Simulation summary

1. Mo2VNb in Fm-3m, cubic: r2SCAN volume of the conventional unit cell (Z = 4) 248.0 Å³
2. MgGeN2 in P3m1, trigonal: WC conventional cell volume (4 atoms) 48.13 Å³, volume per atom 12.03 Å³
3. Ga4ScAl3O12 in P1: r²SCAN+rVV10 cell volume 206.3 Å³, number of atoms in the cell 20, volume per atom 10.32 Å³
4. LaSi3 in Pmmn, orthorhombic: r²SCAN+SOC unit cell volume (Z = 2) 157.2 Å³, volume per atom 19.65 Å³
5. Mn2BiO5 in Pbam, orthorhombic: r²SCAN+D4 volume of the conventional unit cell (32 atoms) 366.4 Å³
6. GaZnPdRu in F-43m, cubic: mBEEF unit cell volume 215.7 Å³, number of formula units Z 4, volume per atom 13.48 Å³
7. Zn2Mg3O5 in C2/m, monoclinic: PBE volume of the unit cell 196.6 Å³, number of atoms in the cell 20, volume per atom 9.832 Å³
8. AlGa2PSb2 in I-4m2, tetragonal: PET-MAD-S 1.6 (machine-learned potential) cell volume (Z = 2) 311.9 Å³
9. W3Mo2V in P4/mmm, tetragonal: AM05 conventional cell volume (Z = 1) 90.22 Å³
10. Nb2O3F3 in C2/c: r²SCAN+rVV10 conventional cell volume (Z = 4) 496.0 Å³, volume per atom 15.50 Å³
11. W5NbTa2 in P-4m2, tetragonal: SevenNet-l3i5 (machine-learned potential) cell volume (8 atoms) 134.3 Å³, volume per atom 16.79 Å³
12. Sr4SiGeO8 in Cmmm, orthorhombic: PBEsol cell volume 347.4 Å³, number of formula units Z 2
13. MoMgTeO6 in P2_12_12, orthorhombic: r²SCAN+rVV10 unit cell volume (18 atoms) 232.6 Å³
14. LiTi2 in P6_3/mmc, hexagonal: PET-OMat-S (machine-learned potential) unit cell volume 97.53 Å³, number of atoms in the cell 6, volume per atom 16.26 Å³
15. GaFeO3 in P6_3/mmc, hexagonal: r²SCAN+U volume of the conventional unit cell (10 atoms) 105.1 Å³
16. HfZrN2 in P-6m2, hexagonal: PBEsol cell volume (4 atoms) 46.40 Å³, volume per atom 11.60 Å³
17. Ba2Sr3Al5Sn in P-6m2: r2SCAN cell volume (11 atoms) 332.6 Å³, volume per atom 30.24 Å³
18. AuCoP in F-43m: MACE-MPA-0 (machine-learned potential) unit cell volume 175.1 Å³, number of formula units Z 4
19. Mn7SiO12 in I4_1/acd, tetragonal: r²SCAN+U unit cell volume 1682 Å³, number of atoms in the cell 160, volume per atom 10.51 Å³
20. NdMg in P4/mmm, tetragonal: PET-OMat-S (machine-learned potential) unit cell volume (2 atoms) 58.89 Å³
21. Ti3ZrHf2N6 in C2/m, monoclinic: HSE06 conventional cell volume 252.6 Å³, number of formula units Z 2, volume per atom 10.52 Å³
22. Os2HfSc in Fm-3m, cubic: r2SCAN unit cell volume (16 atoms) 267.0 Å³
23. GaGeS3 in P-31m, trigonal: HSE06+D3(BJ) volume of the conventional unit cell 196.5 Å³, number of formula units Z 2
24. hcp Ag in P63/mmc: PET-MAD-S 1.6 (machine-learned potential) unit cell volume 34.94 Å³, number of atoms in the cell 2, volume per atom 17.47 Å³